First-principles data

According to DFT (PBEsol), Ga6CdZn2Hf3 (C2/m, No. 12) has a unit-cell volume of 396.0 Å³, a number of formula units Z of 2 and a volume per atom of 16.50 Å³.
At the r2SCAN meta-GGA level, Ni4K2TeSe3 (Amm2, No. 38) shows a volume of the unit cell of 422.5 Å³ and a number of atoms in the cell of 20.
According to DFT (PBEsol), Pt5Co6Ir (Cmmm, No. 65) has a unit cell volume of 308.7 Å³ and a number of atoms in the cell of 24.
According to DFT-LDA, CuSr2O4 (I4/mmm, No. 139) has a unit cell volume (Z = 2) of 173.6 Å³.
At the r2SCAN meta-GGA level, Ga6Cu3Ca2 (P-62m, No. 189) shows a volume of the unit cell of 198.9 Å³ and a number of atoms in the cell of 11.
According to PET-OMat-S (machine-learned potential), MnFeSr2O6 (Fm-3m, No. 225) has a conventional cell volume of 476.4 Å³, a number of formula units Z of 4 and a volume per atom of 11.91 Å³.
According to DFT (PBEsol), PtRhFeV (Pmmm, No. 47) (remark: doubtful) has a unit cell volume (Z = 1) of 52.51 Å³ and a volume per atom of 13.13 Å³.
At the r2SCAN+rVV10 level, Sc2AgLiS4 (Imma, No. 74) shows a conventional cell volume (Z = 4) of 592.6 Å³ and a volume per atom of 18.52 Å³.
According to HSE06 hybrid DFT, AuNiCaSi2 (I-4m2, No. 119) has a unit cell volume (Z = 2) of 170.3 Å³.
According to DFT (PBEsol), PtMo3Se2S2Te4 (Cm, No. 8) has a conventional cell volume (Z = 2) of 530.8 Å³.
According to r2SCAN meta-GGA, CaPdTe (P-6m2) has a unit cell volume of 73.56 Å³ and a number of formula units Z of 1.
According to GAM, antiperovskite Mg3NBi has a conventional cell volume of 90.34 Å³ and a number of atoms in the cell of 5.